- tetragonal CuCo$_{2}$GaTe$_{4}$ (copper cobalt gallium telluride) [I-42m]: vdW-DF-cx (remark: not the ground state; doubtful) cell volume V 396.0 Å³, number of atoms in the cell 16